GeMg2O4 in Fd-3m
functional: G0W0@r²SCAN
computed band gap by G0W0: 6.56 eV
measured: GeMg2O4 (spinel, Fd-3m): optical gap 5.1 eV (film, spectroscopic ellipsometry)

Bi5Gd3O12 in I-43m
functional: r2SCAN meta-GGA
formation energy: -2.24 eV per atom

Mo2V3W6(4 0 1) surface in C2/m
functional: r2SCAN meta-GGA
work function: 3.96 eV

C6H8B2O4 in P-1, +2.4% isotropic strain within the (010) plane
functional: r²SCAN+D4
remark: doubtful
hole mass (harmonic mean over directions): 1.795 m_e

F7PtSm in P21/c
functional: r2SCAN meta-GGA
mean Bader basin volume (Sm): 14.5 Å³
mean Bader basin volume (Pt): 12.1 Å³
mean Bader basin volume (F): 14.4 Å³

CaCl5Ti in C2/c
functional: HISS
computed band gap: 4.17 eV

Ta4GeC2 in Cmcm
functional: r2SCAN meta-GGA
nearest neighbours (Ta–C): 2.15 Å
nearest neighbours (Ta–Ge): 2.56 Å

Bi2CoO6Pd in P21/c
functional: r²SCAN+U
volume: 12.3 Å³ per atom

Na2InGaS4 in I-4
functional: DFT (PBEsol)
formation energy: -0.92 eV per atom

GaInO4Zn in P2/m, complex of interstitial F and interstitial H (F_i–H_i), ordered mixed crystal
functional: HSE06 hybrid DFT
remark: F_i–H_i(+2) is lower with its parts further apart; the host may rearrange around F_i–H_i(+2); shallow levels aren't counted
highest stable charge: 2 e

Ga4Ti2Zr in I4/mmm
functional: r2SCAN meta-GGA
formation energy: -0.58 eV per atom

Au5Mo in P2/m, +1.6% biaxial strain in (001), no Poisson relaxation
functional: DFT (PBEsol)
density of states within about 0.4 eV of the Fermi level: 0.753 states/eV per atom
largest spin moment on one atom: 1.535 μB
energy relative to the unstrained cell: 8.636 meV/atom
mean in-plane stress, positive in tension: 5.100 GPa